First-principles data

[r2SCAN meta-GGA] tetragonal Ba₂AgSbO₆ (I4/m): conventional cell volume (Z = 2) = 292.0 Å³
[r2SCAN meta-GGA] orthorhombic Sc₂SnAs (Cmcm): conventional cell volume = 356.8 Å³, number of formula units Z = 4
[DFT (PBEsol)] orthorhombic La₂GdAl₃F₁₈ (Immm): conventional cell volume (48 atoms) = 822.2 Å³
[HSE06 hybrid DFT] tetragonal CsCdAs (P4/nmm): conventional cell volume (Z = 2) = 194.1 Å³, volume per atom = 32.35 Å³
[DFT-LDA] tetragonal MgHfAu₄Zn₂ (P4/mmm): conventional cell volume (8 atoms) = 130.6 Å³
[DFT (PBE)] Al4Sb3As (P-43m): conventional cell volume = 228.8 Å³, number of formula units Z = 1
[RPBE] orthorhombic WVO₄ (Pnc2) (remark: doubtful): conventional cell volume = 133.9 Å³, number of atoms in the cell = 12, volume per atom = 11.16 Å³
[SevenNet-0 (machine-learned potential)] monoclinic Mg₂Cu₄SiGeS₆Se₂ (Cm): conventional cell volume = 644.7 Å³, number of atoms in the cell = 32, volume per atom = 20.15 Å³
[rVV10] monoclinic arsenic(II) sulfide (C2/m): conventional cell volume = 194.2 Å³, number of formula units Z = 4, volume per atom = 24.27 Å³
[HISS] tetragonal Hf₂Nb₂Ga (I4/mmm): conventional cell volume (Z = 2) = 189.8 Å³
[HSEsol] NbAl5 (R32): conventional cell volume (hexagonal axes) = 286.7 Å³, number of atoms in the cell = 18
[r2SCAN meta-GGA] CaMo3Se4 (P-1): conventional cell volume (16 atoms) = 365.0 Å³, volume per atom = 22.81 Å³
[DFT (PBEsol)] Ba2MgO3 (Immm) (remark: doubtful: two programs disagree under PBEsol): conventional cell volume (12 atoms) = 199.7 Å³
[PET-OMat-S (machine-learned potential)] rhombohedral YAuS₂ (R3̄m): conventional cell volume (hexagonal axes, Z = 3) = 325.9 Å³
[DFT (PBEsol)] monoclinic BaYAg₄ (C2/m): conventional cell volume (12 atoms) = 294.5 Å³
[HSEsol] 3R-copper(I) aluminate: conventional cell volume (hexagonal axes) = 116.8 Å³, number of formula units Z = 3
[r2SCAN+D3(BJ)] hexagonal ThAg₂ (P6/mmm): conventional cell volume = 67.22 Å³, number of formula units Z = 1
[rev-vdW-DF2] rhombohedral molybdenum(IV) oxide (R3m): conventional cell volume (hexagonal axes) = 102.3 Å³, number of formula units Z = 3
[r2SCAN meta-GGA] orthorhombic KCuZrTeSe₂ (Pnma): conventional cell volume = 643.0 Å³, number of formula units Z = 4, volume per atom = 26.79 Å³
[PET-MAD-S 1.6 (machine-learned potential)] monoclinic CsRbK₂Au₂Sb₂ (Pm): conventional cell volume = 297.4 Å³, number of formula units Z = 1
[r2SCAN meta-GGA] hexagonal CaMg₂ (P6₃/mmc): conventional cell volume = 339.1 Å³, number of atoms in the cell = 12
[r2SCAN meta-GGA] orthorhombic Ti₃TaAl₈ (Imm2): conventional cell volume = 377.8 Å³, number of formula units Z = 2, volume per atom = 15.74 Å³
[DFT (PBEsol)] MnCo5 (P-62m) (remark: doubtful): conventional cell volume = 61.26 Å³, number of formula units Z = 1
[r2SCAN meta-GGA] cubic CdZn (Fd3̄m): conventional cell volume (16 atoms) = 297.1 Å³, volume per atom = 18.57 Å³
[DFT (PBEsol)] cubic boron monoarsenide (F4̄3m): conventional cell volume (8 atoms) = 109.0 Å³
[r2SCAN+SOC] K2HfF4BrCl (Cm): conventional cell volume (Z = 2) = 388.9 Å³
[DFT (PBEsol)] hexagonal TiCo₆Ge₆ (P6/mmm): conventional cell volume = 162.1 Å³, number of formula units Z = 1
[r2SCAN+rVV10] RhNi3Al4 (P4/mmm): conventional cell volume = 96.47 Å³, number of atoms in the cell = 8
[r2SCAN meta-GGA] CdZnSe2 (P-4m2): conventional cell volume = 102.6 Å³, number of atoms in the cell = 4
[PBE+D2] tausonite (strontium titanium oxide): conventional cell volume (5 atoms) = 60.16 Å³
[r2SCAN meta-GGA] monoclinic Ba₂NpO₅ (C2/c): conventional cell volume (32 atoms) = 576.6 Å³
[DFT-LDA] trigonal manganese disulphide (P3̄m1) (remark: doubtful): conventional cell volume = 44.65 Å³, number of formula units Z = 1